Q: What does PBE give for Pt in Fm-3m?
A: The cell volume V is 62.46 Å³ and the number of atoms in the cell is 4.

Q: What does PET-OMat-S (machine-learned potential) give for Tl₂SeBr₆ in #87?
A: The cell volume V (18 atoms) is 607.6 Å³ and the volume per atom is 33.76 Å³.